Simulation summary

Formula, Space group, System, Functional, Result, experiment
As2 Ca1 Ni4, "P42/mnm, #136", -, r2SCAN meta-GGA, energy above hull 16 meV/atom; cohesive energy 4.31 eV/atom; states at Fermi level 0.70 per eV per atom; unenhanced Sommerfeld coefficient 11.55 mJ/(mol K²); density 7.22 g/cm³, -
4H-silicon carbide (SiC), -, started as P63mc, PET-OMAD-S (machine-learned potential), entropy at 298.15 K 17.394 J/(mol K), SiC (phase not stated): standard entropy 16.61 J/(mol K) (298.15 K)
SrPdSn3, I4mm, -, r2SCAN meta-GGA, isochoric heat capacity (50 K) 65.0 J/(mol K); isochoric heat capacity (100 K) 102.0 J/(mol K); isochoric heat capacity (200 K) 118.0 J/(mol K); isochoric heat capacity (298 K) 121.5 J/(mol K); isochoric heat capacity (600 K) 124.0 J/(mol K); isochoric heat capacity (1000 K) 124.5 J/(mol K), -
Al1 V2 W1, "P4/mmm, #123", -, r2SCAN meta-GGA, cohesive energy 5.42 eV/atom; states at Fermi level 0.72 per eV per atom; unenhanced Sommerfeld coefficient 6.84 mJ/(mol K²); density 9.02 g/cm³; formation energy with spin-orbit coupling -0.181 eV/atom, -
C2H6MnO6P2, P-1, -, r2SCAN+rVV10, vibrational entropy (50 K) 14 J/(mol K); vibrational entropy (100 K) 53 J/(mol K); vibrational entropy (200 K) 133 J/(mol K); vibrational entropy (298 K) 202 J/(mol K); vibrational entropy (600 K) 376 J/(mol K); vibrational entropy (1000 K) 542 J/(mol K), -
C15 LaIr2, -, -, r2SCAN meta-GGA, heat capacity at constant pressure at 300 K 75.6 J/(mol K); specific heat at 300 K 0.144 J/(g K); electrons part of heat capacity 1.2 J/(mol K), -
Ni3 O1 Se5, "R3, #146", -, PBEsol+DMFT, electronic heat capacity coefficient γ 12.699 mJ/(mol K²), -
Al4 Cu1 Pt1 Rh2, "R-3m, #166", -, PBEsol+DMFT, electronic heat capacity coefficient γ 6.144 mJ/(mol K²), -